Simulation summary

| crystal | space group | case | method | remark | result |
|---|---|---|---|---|---|
| V2Ca2BaO8 | R-3 | - | r2SCAN meta-GGA | - | rms displacement along one axis at 0 K (Ba) 0.039 Å; rms displacement along one axis at 0 K (Ca) 0.051 Å; rms displacement along one axis at 0 K (V) 0.039 Å; rms displacement along one axis at 0 K (O) 0.061 Å |
| AlGa5InAs7 | R3m | - | PET-MAD-S 1.6 (machine-learned potential) | - | bulk modulus 62 GPa |
| GaTlSe2 | I4/mcm | - | r2SCAN+rVV10 | - | gap slope with pressure -76.5 meV/GPa; theoretical gap slope with log volume 2.62 eV; theoretical least direct gap slope with log volume 2.62 eV; hydrostatic bulk modulus 34.3 GPa |
| GaCaSr2O | P4/mmm | - | r2SCAN+rVV10 | - | formation energy -1.45 eV/atom |
| Er8CoGa3 | P63mc | - | r2SCAN meta-GGA | - | field gradient Vzz (Co) 1.80 ×10²¹ V/m²; field gradient's asymmetry (Co) 0.00; quadrupole coupling size (Co) 18.3 MHz; highest NQR line (Co) 3.93 MHz; field gradient Vzz (Ga) 3.50 ×10²¹ V/m²; field gradient's asymmetry (Ga) 0.63 |
| RhCu2SiTe4 | I-42m | (103) facet | r2SCAN meta-GGA | - | surface energy 0.25 J/m2 |
| Fe3BO3F3 | P63/m | - | r2SCAN+U shifted to the HSE06 gap | - | onset of direct absorption at 1 per μm 4.76 eV; theoretical onset above band gap 1.13 eV; onset of direct absorption at 10 per μm 5.45 eV; direct absorption at 589 nm 0.00 per μm; efficiency of an ideal solar cell 0.5 μm thick by direct absorption 0.0 % |
| VTiB | Cmcm | - | r2SCAN meta-GGA | - | magnetic moment 0.00 μB/atom |
| Sc3CO2 | Immm | - | r2SCAN meta-GGA | - | unscreened plasma energy of free electrons 4.85 eV; least unscreened plasma energy over polarisations 4.64 eV; lowest plasmon 1.84 eV; width of clear window above plasmon 0.37 eV; sunlight absorbed by an opaque piece 48 %; daylight through a 10 nm film 76 % |
| C2N2S3 | Pnma | under an applied pressure of 6 GPa | HSE12s | - | theoretical band gap 3.34 eV |
| AgSr3SbO6 | R-3c | n-type conduction | r2SCAN with spin–orbit coupling | - | Seebeck coefficient at 600 K (doping 1e+18 per cm³) -462 μV/K; Seebeck coefficient at 600 K (doping 1e+19 per cm³) -268 μV/K; Seebeck coefficient at 600 K (doping 1e+20 per cm³) -103 μV/K |
| Pt2ScYMg | I-4m2 | +1.5% equibiaxial strain in (001), other strain components zero | revTPSS | - | density of states within about 0.2 eV of the Fermi level 0.730 states/eV per atom |
| AgZrSc2N | P4/mmm | - | r2SCAN meta-GGA | - | shear modulus 76.7 GPa; Young's modulus 192 GPa; Poisson ratio 0.25; density 5.80 g/cm³; hydrostatic bulk modulus 128 GPa; universal anisotropy index 0.11 |
| C4H2ClF6N3O | P-1 | - | r2SCAN+rVV10 | - | field gradient Vzz (O) 20.8 ×10²¹ V/m²; field gradient's asymmetry (O) 0.68; quadrupole coupling size (O) 12.9 MHz; highest NQR line (O) 3.60 MHz; field gradient Vzz (Cl) 35.0 ×10²¹ V/m²; field gradient's asymmetry (Cl) 0.12 |
| SnZnPdRu | Pmmm | - | r2SCAN meta-GGA | - | plasma frequency 4.77 eV; rms Fermi velocity 5.95 ×10⁵ m/s; resistivity times mean free path 14.8 ×10⁻¹⁶ Ω m²; lowest plasma frequency 4.51 eV; highest plasma frequency 5.18 eV; resistivity times mean free path along best axis 14.2 ×10⁻¹⁶ Ω m² |
| CdGaSbSe | R3m | - | r2SCAN+rVV10 | - | elastic constant (C11) 92.1 GPa; elastic constant (C12) 36.0 GPa; elastic constant (C13) 32.2 GPa; elastic constant (C33) 104 GPa; elastic constant (C44) 20.0 GPa; elastic constant (C14) -7.7 GPa |
| Cd4TeSe3 | R3m | - | GW (G0W0 from r2SCAN) | - | theoretical least direct gap 1.16 eV; quasiparticle weight at valence top 0.76; quasiparticle weight at conduction bottom 0.79; theoretical band gap with spin-orbit coupling 0.90 eV; theoretical least direct gap with spin-orbit coupling 0.90 eV |
| non-crystalline (B2O3)0.544(La2O3)0.211(SiO2)0.123(TiO2)0.123 | - | - | r2SCAN+rVV10 | a learned potential made the glass | harmonic heat capacity (500 K) 0.705 J/(g K); harmonic heat capacity (600 K) 0.751 J/(g K) |
| CuIn2S4 | Fd-3m | spin-orbit: if heavy | r2SCAN with the coupling to phonons | - | Sommerfeld coefficient γ in r2SCAN, with any correction for spin-orbit coupling 11.07 mJ/(mol K²) |
| Mo2FeFrO8 | P-3 | - | r2SCAN+U | - | distance to the next valence band of its spin 0.01 eV |
| Pd6Ti2HfMg3 | Cmmm | - | GGA-PBEsol | - | theoretical band gap 0.00 eV |
| ZnAgHf4N2 | P-6m2 | - | PET-MAD-S 1.6 (machine-learned potential) | - | lowest optical phonon at the zone centre (negative if imaginary) 36.49 cm⁻¹ |
| Au2VTa5 | P-4m2 | - | r2SCAN meta-GGA | - | volume 17.3 Å³/atom |
| GaNaGeO4 | I-4 | - | r2SCAN shifted to the HSE06 gap | - | refractive index at long wavelengths 1.63; electronic permittivity 2.66; refractive index at 589 nm 1.65; birefringence at long wavelengths 0.016; birefringence at 589 nm 0.016; Abbe number 45 |